Calculated properties

| Compound | Symmetry | Case | Method | Remark | Magnetic moment per atom [μ_B/atom] |
|---|---|---|---|---|---|
| Ir16Si15As | Cm | - | r²SCAN | - | 0.0 |
| Ti2CsOTe2 | P4/mmm | - | r2SCAN+rVV10 | - | 0.0 |
| Pu2YF11 | Ibam | - | r2SCAN+U | - | 0.0 |
| NiC2O4 | P21/c | - | GGA-PBEsol | - | 0.0 |
| KEuGeS4 | P21 | - | GGA-PBE | - | 0.9 |
| spinel V2ZnS4 | - | - | r²SCAN | - | 0.0 |
| GaAsS3 | Cmc2_1 | - | HSE06+D3 | - | 0.0 |
| FeZrP | Pnma | - | r²SCAN | - | 0.0 |
| FeHfNS2 | C2/m | - | r2SCAN+rVV10 | - | 0.0 |
| K2CuVSe4 | Fddd | (100) surface, 6.9 Å film | r2SCAN+rVV10 | doubtful: the run may have ended in a false, metastable or unconverged electronic or spin state | 0.2 |
| SnCu3 | Pmma | - | GGA-PBEsol | - | 0.0 |
| GaIr2Ti8 | C2/m | - | r²SCAN | - | 0.0 |